Computed values

Compound & Symmetry & Method & Result \\
\hline
HfIn2SiO7 & Cm, no. 8 & DFT (PBE) & unit cell volume (Z = 2) 307.8 Å³ \\
bcc lithium & - & HSEsol & unit cell volume 41.32 Å³; number of atoms in the cell 2 \\
Cr8Fe3MgO16 & P-4m2, no. 115 & HSE06 hybrid DFT & unit cell volume (28 atoms) 292.0 Å³; volume per atom 10.43 Å³ \\
SnHgSeTe & P4/mmm, no. 123 & rVV10 & unit cell volume 116.7 Å³; number of atoms in the cell 4; volume per atom 29.17 Å³ \\
Ta2S5 & Cmmm, no. 65 & DFT (PBEsol) & unit cell volume 334.1 Å³; number of formula units Z 2 \\
Ti2Pt2NiCuAl2 & P-4m2 & r2SCAN meta-GGA & unit cell volume 112.8 Å³; number of formula units Z 1; volume per atom 14.10 Å³ \\
monoclinic silver antimony sulfide & C2/c, no. 15 & r2SCAN meta-GGA & unit cell volume 773.4 Å³; number of formula units Z 8 \\
Rb2RuCl4Br2 & I4/mmm & r2SCAN meta-GGA & unit cell volume 522.7 Å³; number of atoms in the cell 18 \\
WSSe & Cm, no. 8 & GFN1-xTB (tight binding) & unit cell volume (24 atoms) 429.5 Å³ \\
Cr(N2H5)2(SO4)2 & P-1 & r2SCAN+rVV10 & unit cell volume 212.8 Å³; number of formula units Z 1 \\
kravtsovite (Ag2PdS) & - & r2SCAN meta-GGA & unit cell volume (Z = 4) 277.9 Å³; volume per atom 17.37 Å³ \\
LiP5 & Pna21, no. 33 & PET-OMAD-S (machine-learned potential) & unit cell volume (24 atoms) 437.9 Å³ \\
AlRa2H7 & C2/c, no. 15 & r2SCAN meta-GGA & unit cell volume 1228 Å³; number of formula units Z 8 \\
OsNb8 & I4/mmm, no. 139 & r2SCAN meta-GGA & unit cell volume (Z = 2) 313.7 Å³; volume per atom 17.43 Å³ \\
AgCr3O8 & C2/m & HSE06 hybrid DFT & unit cell volume 337.2 Å³; number of atoms in the cell 24 \\
BaTiVF7 & Cc & r2SCAN meta-GGA & unit cell volume (40 atoms) 541.2 Å³ \\
Zn2HgCdTe2Se2 & P1, no. 1 & HSE06 hybrid DFT & unit cell volume (8 atoms) 230.9 Å³ \\
Nb2BTe2 & P-3m1 & optB88-vdW & unit cell volume 104.1 Å³; number of formula units Z 1 \\
blue vitriol (CuSO4·5H2O) & - & vdW-DF-cx & unit cell volume (Z = 2) 361.2 Å³ \\
Hg3S2Cl2 & Cmcm & r2SCAN meta-GGA & unit cell volume (28 atoms) 764.4 Å³ \\
UTl2S2F2 & C2/m, no. 12 & r2SCAN+rVV10 & unit cell volume 335.7 Å³; number of formula units Z 2; volume per atom 23.98 Å³ \\
Pb2Na3Cl8 & P-1, no. 2 & DFT (PBEsol) & unit cell volume 371.9 Å³; number of formula units Z 1 \\
Sn6CuAu2Ni3 & P-31m, no. 162 & SevenNet-l3i5 (machine-learned potential) & unit cell volume (12 atoms) 236.4 Å³ \\
InGaBAlAs4 & Pm & PET-OMAD-S (machine-learned potential) & unit cell volume 172.7 Å³; number of formula units Z 1 \\
PbGe3Se4 & R3m & r2SCAN+rVV10 & unit cell volume (hexagonal axes, 24 atoms) 613.9 Å³ \\
Ni2BaSi & Pmmn, no. 59 & r2SCAN meta-GGA & unit cell volume (8 atoms) 157.9 Å³ \\
ordered GaSe0.5S0.5 & Pnma, no. 62 & HSE06+D3 & unit cell volume 357.6 Å³; number of atoms in the cell 16 \\
Na3TaSe4 & I-43m & r2SCAN meta-GGA & unit cell volume (Z = 2) 416.6 Å³; volume per atom 26.04 Å³ \\
In2AuCa & Cmcm, no. 63 & MACE-MPA-0 (machine-learned potential) & unit cell volume (16 atoms) 392.0 Å³ \\
AgRhTe2 & R-3m & MACE-MPA-0 (machine-learned potential) & unit cell volume (hexagonal axes) 331.8 Å³; number of formula units Z 3 \\
ZnNaRbO2 & I4mm, no. 107 & HSE06 hybrid DFT & unit cell volume (10 atoms) 201.9 Å³; volume per atom 20.19 Å³ \\
Bi2O2Te (bismuth oxytelluride) & I4/mmm, no. 139 & DFT (PBEsol) & unit cell volume (10 atoms) 198.8 Å³ \\